Simulation summary

| formula | symmetry | case | functional | remark | result |
|---|---|---|---|---|---|
| Cu3As0.75Fe0.25S4 | I-42m | random alloy | r2SCAN | - | mixing energy per atom (ΔE$_{mix}$) -1.1 meV/atom; interaction parameter Ω -0.048 eV per shared site; total spin moment per atom 0.09 Bohr magnetons per atom; mass density 4.49 g/cc; relative excess volume V^E/V$_{Vegard}$ 0.0 % |
| rhombohedral MgSnO$_3$ (magnesium metastannate) | R3c | interstitial Sn, in the growth that favours it most | r2SCAN with HSE06 band edges | further charges may be stable | defect formation energy at the valence band maximum (q = +4) -8.19 eV |
| trigonal CdPbCaCl$_6$ | P$\bar{3}$1c | - | r2SCAN+rVV10 shifted to the HSE06 gap | - | static refractive index n(0) 1.87; electronic part of the relative permittivity (ε$_{el}$) 3.48; index of refraction at 589 nm 1.91; birefringence in the long-wavelength limit 0.019; Δn(589 nm) 0.020; Abbe number 27 |
| Pd5AgP2 | Immm | - | r2SCAN | - | Drude plasma frequency 4.00 eV; rms Fermi velocity ⟨v_F²⟩^(1/2) 4.94 ×10⁵ m/s; interconnect figure of merit ρλ 16.6 ×10⁻¹⁶ Ω m²; ω$_p$,min 3.83 eV; maximum plasma energy ħω_p 4.10 eV; ρλ product along the best axis 15.5 ×10⁻¹⁶ Ω m² |